First-principles data

crystal & symmetry & method & result \\
\hline
RbCuMnN2 & P-4m2 & PET-OMat-S (machine-learned potential) & conventional cell volume (Z = 1) 83.17 Å³ \\
Ru$_{3}$FeSi$_{4}$ & R$\bar{3}$m & r2SCAN meta-GGA & unit cell volume (hexagonal axes) 285.6 Å³; number of formula units Z 3 \\
Co$_{4}$RuSi$_{10}$ & R$\bar{3}$m & GFN1-xTB (tight binding) & cell volume (hexagonal axes) 641.8 Å³; number of formula units Z 3 \\
Cd$_{4}$Ag$_{7}$LiSi$_{4}$Te$_{8}$Se$_{8}$ & P1 & r2SCAN+rVV10 & volume of the conventional unit cell 886.7 Å³; number of formula units Z 1 \\
Cs2Cu3O4 & R-3m & r2SCAN+U+rVV10 & volume of the conventional unit cell (hexagonal axes) 477.9 Å³; number of atoms in the cell 27; volume per atom 17.70 Å³ \\
ReRbN$_{3}$Cl$_{5}$ & Immm & r2SCAN+rVV10 & unit cell volume (40 atoms) 1042 Å³; volume per atom 26.04 Å³ \\
Co$_{3}$CdP$_{8}$O$_{24}$ & C2 & r2SCAN+U & volume of the unit cell (72 atoms) 882.7 Å³ \\
HgSrNa$_{2}$Sb$_{2}$ & Pmn2$_{1}$ & r2SCAN+rVV10 & volume of the conventional unit cell (12 atoms) 349.3 Å³ \\
beta-brass (CuZn) & Pm-3m & WC & conventional cell volume 24.86 Å³; number of atoms in the cell 2 \\
PdNaH & Cmcm & r2SCAN meta-GGA & unit cell volume (12 atoms) 164.9 Å³; volume per atom 13.74 Å³ \\
SnCs$_{2}$F$_{4}$ & I4mm & r2SCAN+rVV10 & cell volume V 337.5 Å³; number of atoms in the cell 14 \\
Ga$_{8}$Ba & I4/mmm & r2SCAN meta-GGA & cell volume V 390.6 Å³; number of atoms in the cell 18 \\